First-principles data

Within r2SCAN, KNaZnS2 (C2/c) is found to have an avg. NN distance at the K site (6 neighbors) of 3.353 Å.